DFT results

1. hexagonal Sc2N [P63mc, no. 186]: PBEsol (remark: without LO-TO splitting) highest-frequency Γ mode without LO–TO splitting 473 cm⁻¹
2. orthorhombic Pd2W [Immm, no. 71], +3% biaxial strain in the (001) plane, other dimensions held: HSEsol (remark: without LO-TO splitting) highest-frequency Γ mode without LO–TO splitting 220 cm⁻¹